Calculated properties

According to r2SCAN+rVV10, P4/mmm MnPt(001) grown on Fd$\bar{3}$m Ge(100) has a shortest interfacial contact distance of 2.53 Å and an interfacial dipole of 0.558 eV.